Computed values

Ca₄Mg₃Au (space group P4/mmm) | DFT-r2SCAN | Ca 3d partial density of states at the Fermi level per eV per Ca atom 0.81 | Au 5d partial density of states at the Fermi level per eV per Au atom 0.048
Tutton salt Rb₂Co(SO₄)₂·6H₂O | r2SCAN+U | Curie–Weiss θ 0.048 K
Ga2AlN3 (space group Cm) | DFT-PBEsol | CBM effective mass 0.22 mₑ
Y₆CoNi (space group Pmc2₁) | DFT-r2SCAN | ħω_p 1.27 eV | square root of the mean-square Fermi velocity 1.43 ×10⁵ m/s | interconnect figure of merit ρλ 48.8 ×10⁻¹⁶ Ω m² | min. plasma freq. 1.11 eV | maximum plasma frequency 1.40 eV | ρλ along the most favorable axis 40.1 ×10⁻¹⁶ Ω m²
TlPbSnBr₆ (space group P-31c) | r2SCAN+rVV10 | d_NN(Sn–Br) 2.79 Å | d_NN(Pb–Br) 3.03 Å | d_NN(Tl–Br) 3.23 Å
ordered In₀.₁₂₅Ga₀.₈₇₅N (space group Cm), at 300 K | DFT-r2SCAN | κ_ph 95 W/mK | lattice contribution to thermal conductivity in the isotopically pure limit 110 W/mK | κ_L at 100 nm grain size 26 W/mK | lattice thermal diffusivity α_L 38 mm²/s | ρc_v 2.50 MJ/(m³ K) | anharmonic phonon line width in % of frequency (heat-capacity-weighted average) 0.22
(110)-oriented WIr surface (space group P4/mmm), 7.8 Å film | r2SCAN+SOC | average DOS within approximately ±0.2 eV of the Fermi level 0.890 states/eV per atom
BaCuBS₃ (space group C2/m) | r2SCAN+SOC | valence-band spin splitting Δ_v 0.00 meV | valence-band spin-splitting coefficient α 0.00 eV Å | conduction-band spin splitting 0.00 meV | linear spin-splitting coefficient of the conduction band 0.00 eV Å
(110)-oriented Fr₃IrF₆ surface (space group Fm-3m), 10.2 Å film | DFT-HSE06 | avg. NN distance r_NN 2.321 Å | geometric slab thickness excluding atomic radii 9.297 Å | shortest interatomic distance 2.005 Å
HfAuF₆ (space group Fm-3m) | PET-MAD-S 1.6 (machine-learned potential) | V/N 19.4 Å³/atom
zinc-blende GaSb (space group F-43m) | r2SCAN+rVV10 | energy above the ground-state hull 0.0 meV/atom | cohesive energy of the solid 3.12 eV atom⁻¹ | mass density 5.59 g/cm3 | energy of formation including the spin-orbit interaction -0.205 eV atom⁻¹; vs observed: cohesive energy = 3.005 eV per atom, density = 5.6137 g/cm³ (single crystal, 298 K), formation enthalpy = -44 kJ/mol, or -0.228 eV/atom (zincblende, 298 K)
MnRh₂Ir₅ (space group I4/mmm) | DFT-HSE06 | computed band gap 0.00 eV
zinc-blende InAs (space group F-43m) | HSEsol | formation enthalpy -0.34 eV atom⁻¹; vs observed: formation enthalpy = -58.6 kJ/mol, or -0.304 eV/atom (298 K)
GaBrCl₂ (space group P1) | HSE06+D3 | lowest optical phonon frequency at Γ (imaginary shown as negative) 74.52 cm⁻¹
orthorhombic SiSe₂ | r2SCAN0 | computed band gap 3.57 eV; vs observed: SiSe2 (phase not stated): band gap = 2.4 eV
ordered BeSn₀.₅Si₀.₅P₂ (space group I-4) | DFT-r2SCAN | average total dielectric constant (electronic + ionic) 11.0 | average polar optical phonon (POP) energy 49 meV | mean phonon frequency 42 meV